DFT results

With r²SCAN, we obtain for Heusler MgNi<sub>2</sub>Sb a mismatch between the filled Ni d states and palladium's of 0.82 eV.